PbB2O4 (Pbcn, No. 60), compare: mixture
functional: LDA against the same mixture relaxed again
LDA decomposition energy (compound minus competing-phase mixture): 83 meV atom⁻¹

Zr2Co3Ga (P63/mmc), compare: mixture
functional: LDA against the same mixture relaxed again
LDA decomposition energy (compound minus competing-phase mixture): -72 meV atom⁻¹